Calculated properties

crystal & symmetry & functional & volume of the unit cell (4 atoms) [Å³] \\
\hline
NiPtFe2 & Pmmm & EAM (force field) & 47.31 \\